Simulation summary

tetragonal MnCu$_{2}$Ba$_{2}$O$_{2}$Se$_{2}$ (#139) by r2SCAN (remark: other calculations of this phase find no net moment) => total spin moment 4.94 μB per formula unit
scheelite-type ReTlO$_{4}$ by r2SCAN+rVV10 => total spin moment 0.00 μB per formula unit
RbLiBa2Th4CO3F12 (Cmme) by r2SCAN+rVV10 => total spin moment 0.00 μB per formula unit
cubic Co$_{4}$ZrMg (#216) by r2SCAN => total spin moment 5.3 μB per formula unit
cubic MnKC$_{3}$N$_{3}$ (#225) by r2SCAN (remark: another spin order may be lower) => total spin moment 1.00 μB per formula unit
cubic Ga$_{2}$Ti$_{6}$C (#225) by BLYP (remark: doubtful: the smearing may have much effect on the result) => total spin moment 1.00 μB per formula unit
monoclinic Ni$_{10}$SnMn (#12) by LDA (remark: another spin order may be lower) => total spin moment 6.86 μB per formula unit
hexagonal Cr$_{3}$Mo$_{2}$Ge$_{3}$C (#193) by PBE (remark: another spin order may be lower) => total spin moment 3.90 μB per formula unit
hexagonal AlInBa (#187) by r2SCAN => total spin moment 0.00 μB per formula unit
trigonal In$_{4}$Mn$_{3}$Zn$_{2}$Bi$_{2}$Te$_{8}$ (#164) by r2SCAN+rVV10 => total spin moment 0.00 μB per formula unit
trigonal Ta$_{9}$B$_{3}$As$_{5}$Te$_{2}$ (#156) by r2SCAN+rVV10 => total spin moment 0.00 μB per formula unit
monoclinic HfP$_{2}$S$_{7}$ (#5) by r2SCAN+rVV10 => total spin moment 0.00 μB per formula unit
monoclinic K$_{4}$O$_{2}$Br$_{3}$ (#15) by r2SCAN+rVV10 => total spin moment 1.00 μB per formula unit
hexagonal Ga$_{3}$RhSr$_{2}$ (#191) by r2SCAN => total spin moment 0.00 μB per formula unit
orthorhombic CuPt$_{5}$Ni$_{6}$ (#71) by r2SCAN => total spin moment 6.91 μB per formula unit
hexagonal SnPt$_{2}$Te$_{2}$ (#194) by r2SCAN+rVV10 => total spin moment 0.00 μB per formula unit
LuAlO3 (P63/mmc) by r2SCAN => total spin moment 0.00 μB per formula unit
monoclinic CoHgCuF$_{6}$ (#15) by r2SCAN+U => total spin moment 0.00 μB per formula unit
ZrAs2 (I4/mcm) by r2SCAN => total spin moment 0.00 μB per formula unit
Rb4K2Zr2Se2BrClF8 (P4mm) by r2SCAN => total spin moment 0.00 μB per formula unit
monoclinic SrO (#14) by r2SCAN => total spin moment 0.00 μB per formula unit
K3BiTe3 (P213) by r2SCAN+rVV10 => total spin moment 0.00 μB per formula unit
monoclinic MnCdCuSe$_{6}$ (#7) by r2SCAN => total spin moment 0.00 μB per formula unit
hexagonal Rh$_{3}$ScGe$_{2}$ (#194) by r2SCAN => total spin moment 0.00 μB per formula unit